First-principles data

With r2SCAN meta-GGA, we obtain for La2Mg3Zn3 [R3m] an elastic constant (C11) of 93.9 GPa, an elastic constant (C12) of 33.2 GPa, an elastic constant (C13) of 25.7 GPa, an elastic constant (C33) of 98.8 GPa, an elastic constant (C44) of 29.9 GPa and an elastic constant (C14) of -4.6 GPa.

Calculations on the H interstitial in Na3SmBr6 [#148] (in the growth limit that most favours this defect) with r2SCAN+rVV10 with HSE06 band edges yield a formation energy with Fermi level at valence band top (charge +1) of -0.66 eV, a formation energy with Fermi level at valence band top (charge 0) of 2.88 eV and a formation energy with Fermi level at valence band top (charge -1) of 5.78 eV.

Calculations on HfV2B6 [#191] with HSE06 hybrid DFT yield a lowest optical phonon at the zone centre (negative if imaginary) of 244.0 cm⁻¹.

With r2SCAN meta-GGA, we obtain for Au10In3 [#176] a shear modulus of 18.2 GPa, a Young's modulus of 52.3 GPa, a Poisson ratio of 0.43, a density of 16.2 g/cm³, a hydrostatic bulk modulus of 132 GPa and a universal anisotropy index of 0.03.

Calculations on P2Se7 [#14] with r2SCAN+rVV10 yield a volume of 28 Å³ per atom.

With r2SCAN+rVV10, we obtain for AgCdInSe3 [Cm] (at 300 K) a lattice thermal conductivity (a) of 0.64 W/(m K), a lattice thermal conductivity (b) of 1.1 W/(m K) and a lattice thermal conductivity (c) of 0.67 W/(m K).

Calculations on AuSeBr [#62] with r2SCAN+rVV10 yield an electron mass (along c) of 0.33 m_e, an electron mass (along b) of 0.68 m_e and an electron mass (along a) of 1.6 m_e.

With r2SCAN meta-GGA, we obtain for Ba7Hf(BO3)6 [#148] (remark: without LO-TO splitting) a highest zone-center phonon frequency of 1318 cm⁻¹.

Calculations on a N-on-O substitution in SnB2O3F2 [#157] with r2SCAN+rVV10 with HSE06 band edges (remark: further charges may be stable) yield a zero phonon line (electron capture at charge 0) of 4.30 eV, a relaxation energy (electron capture at charge 0) of 1.09 eV, a mean phonon energy (electron capture at charge 0) of 85 meV, an emission peak if radiative (electron capture at charge 0) of 3.20 eV and an emission width at 300 K (electron capture at charge 0) of 0.75 eV.

Calculations on BiFeB2O6 [#148] with HSE06 hybrid DFT (remark: not the ground state) yield a largest spin moment on one atom of 4.236 μB.

Calculations on beta1-Mg3In with r2SCAN meta-GGA yield a mean Bader charge (Mg) of 1.15 e and a mean Bader charge (In) of -3.44 e.

With r2SCAN meta-GGA, we obtain for Nb21S8 [#87] (T/K = 600) (remark: metallic, and in good metals electrons carry most of the heat; the lattice part leaves out scattering by electrons, so may be too high) a lattice thermal conductivity (a) of 2.5 W/(m K), a lattice thermal conductivity (b) of 2.5 W/(m K) and a lattice thermal conductivity (c) of 6.9 W/(m K).

Calculations on PdS2 [P21/c] with r2SCAN+rVV10 yield a hole mass (at 27° from the normal to the bc plane) of 0.50 m_e, a hole mass (along b) of 3.1 m_e and a hole mass (at 27° from c) of 4.1 m_e.

Calculations on Zn2AuInTe4 (102) [#82] with r2SCAN meta-GGA (remark: may be polar) yield a surface energy of 0.3 J/m².

Calculations on F-43m AlSb (110)/I-42d CuInTe2 (110) with r2SCAN+rVV10 with dielectric-dependent hybrid r2SCAN band edges (remark: this method missed its lab check) yield a conduction offset (film less substrate) of 0.72 eV.

Calculations on Sc2CoGe3 [#8] with r2SCAN meta-GGA yield a colour CIELAB (L*) of 78, a colour CIELAB (a*) of 2, a colour CIELAB (b*) of 3 and a colour CIELAB (C*) of 3.